{"compound": "Cr2TiS4", "space_group": "Cm", "method": "r2SCAN meta-GGA", "effective electron mass at 6° to the c direction [mₑ]": 2.0, "m_e* along b [mₑ]": 2.1, "m_e* (6° from a*) [mₑ]": 4.5}
{"compound": "K2TiI2Cl4", "space_group": "I4/mmm", "method": "r²SCAN+rVV10", "m_e* in the ab plane [mₑ]": 4.8, "m_e* along c [mₑ]": 1.6}